- AlAu3Zn (Cmcm): r2SCAN CIE 1976 lightness 89, CIE a* 2, CIE 1976 b* coordinate 4, chroma in the CIE L*a*b* colour space 4
- AgO4Y2 (I4/mmm): r2SCAN unscreened Drude plasma frequency ħω_p 3.70 eV, smallest eigenvalue of the unscreened plasma frequency tensor 0.01 eV, lowest plasmon frequency 2.03 eV, interband absorption onset energy 4.24 eV, photon-energy span of the clear window above the plasmon 2.21 eV, αs (opaque sample) 58 %
- AlB12Mg3Ti2 (P6mm), spin-orbit: if heavy: linear response in r2SCAN λ 0.35
- BiKNa2 (Fm-3m): r2SCAN+rVV10 V/N 29.8 Å^3/atom